First-principles data

crystal, space group, system, functional, remark, defect formation energy [eV]
Al3Ga2InAs6, No. 6, "neutral Cu interstitial (Cu_i), 24-atom supercell, elemental reference states", MACE-MPA-0+D3(BJ) (machine-learned potential), -, 1.22
ordered GaP0.5Sb0.5, No. 115, "neutral Ga on the Sb site (GaSb), biaxially strained by +1% in the (001) plane, supercell of 32 atoms, pure-element chemical potentials", revPBE, doubtful: it includes the strain energy of another functional's geometry, 1.04
NiAs-type BiNi, No. 194, "neutral vacant Ni site (VNi), 32-atom supercell, Ni-rich conditions", SevenNet-l3i5 (machine-learned potential), -, 0.17
SiGe5N8, Cc, "neutral N vacancy (site 2 of 8), 28-atom cell, from the pure elements", LDA, doubtful: it includes the strain energy of another functional's geometry, 4.33
NbMoAl10, R-3, "neutral Mo-on-Nb antisite, 48-atom cell, from the pure elements", rVV10, doubtful: it includes the strain energy of another functional's geometry, -0.06
NiCoB2, No. 38, "neutral vacant B site (VB) (site 1 of 2), 24-atom supercell, elemental reference states", PBE, -, 0.57
Ge2SiN4, Cc, "neutral N vacancy (site 4 of 4), 28-atom cell, from the pure elements", LDA, doubtful: it includes the strain energy of another functional's geometry, 3.36
Mg6S5Se, No. 156, "neutral Mg self-interstitial (Mg_i), 36-atom supercell, elemental reference states", PET-OMAD-S (machine-learned potential), -, 1.93
Cd2PI, P3m1, "neutral Cd vacancy (4-fold site), 36-atom cell, from the pure elements", MACE-MPA-0 (machine-learned potential), -, 0.43
LuGa3, Pm-3m, "neutral Ga interstitial, 32-atom cell, Lu-rich", PBEsol, -, 1.76
LiNaClBr, No. 160, "neutral vacant Li site (VLi), 28-atom supercell, elemental reference states", MACE-MPA-0 (machine-learned potential), -, 3.57
ordered Mg0.5Zn0.5O, No. 123, "neutral vacant O site (VO) (next to 4 Mg and 2 Zn), 32-atom supercell, elemental reference states", SevenNet-l3i5 (machine-learned potential), -, 5.64
Ac3SbSe3, No. 5, "neutral vacant Se site (VSe), selenium-rich environment", r2SCAN+rVV10, -, 4.49
Nb3WTa2C3N3, No. 157, "neutral vacant Ta site (VTa), 36-atom supercell, elemental reference states", PET-OMat-S (machine-learned potential), -, 2.95
PtCuAl4, R-3m, "neutral Al vacancy (10-fold site), 24-atom cell, from the pure elements", r2SCAN, doubtful, 2.31
SnSi2, No. 156, "neutral Si on the Sn site (SiSn) (site 2 of 4), 36-atom supercell, Sn-rich conditions", PET-OMat-S (machine-learned potential), -, -0.45
cubic InN, -, "neutral vacant In site (VIn), 32-atom supercell, In-rich conditions", PBEsol, -, 6.51